Computed values

With r2SCAN+SOC, we obtain for BaZnCd3 (space group I4mm, No. 107) a unit-cell volume of 266.2 Å³ and a number of formula units Z of 2.